At the r²SCAN level, Ga₂AlPSb₂ [Imm2] shows a cell volume V of 309.4 Å³ and a number of formula units Z of 2.
According to r²SCAN, WNiSi [P-62m] has a cell volume V (Z = 3) of 113.1 Å³.
At the GGA-PBEsol level, CsAcTe2 [Cmcm] shows a cell volume V (Z = 4) of 709.1 Å³ and a volume per atom of 44.32 Å³.
According to rigid-ion Morse (force field), ZrSiO₄ [F4̄3m] has a cell volume V (24 atoms) of 585.0 Å³.
At the r2SCAN+rVV10 level, ZnSi₂O₅ [P2₁] shows a cell volume V (64 atoms) of 826.9 Å³ and a volume per atom of 12.92 Å³.
At the r²SCAN level, VFeSi₂ [Immm] shows a cell volume V of 578.4 Å³ and a number of atoms in the cell of 48.
At the r2SCAN+rVV10 level, Ag₃AlTe₃ [P2₁] shows a cell volume V of 388.5 Å³ and a number of atoms in the cell of 14.
At the PET-MAD-S 1.6 (machine-learned potential) level, Mg₂Zn₂S₃Se [Pm] shows a cell volume V of 175.6 Å³ and a number of formula units Z of 1.
At the r²SCAN level, YScO₃ [P2₁/m] shows a cell volume V of 128.7 Å³ and a number of atoms in the cell of 10.
At the HSE06+D3 level, BHSe [Pnnm] shows a cell volume V (Z = 4) of 154.2 Å³ and a volume per atom of 12.85 Å³.
According to r²SCAN, Rh₃Ga [I4/mmm] has a cell volume V of 110.3 Å³ and a number of atoms in the cell of 8.
According to GAM, Hg5MgSe5Te [Pmm2] has a cell volume V (12 atoms) of 397.4 Å³.
According to r²SCAN, Li₂ScAl [I4/mmm] has a cell volume V of 275.4 Å³ and a number of formula units Z of 4.
According to r²SCAN, La4RuIn12 [Im-3m] has a cell volume V (Z = 2) of 878.6 Å³.
At the GGA-PBEsol level, K₃Br₂I [P6̄m2] shows a cell volume V (6 atoms) of 227.4 Å³ and a volume per atom of 37.89 Å³.
According to r²SCAN, MgSn3 [P3m1] has a cell volume V (12 atoms) of 390.6 Å³.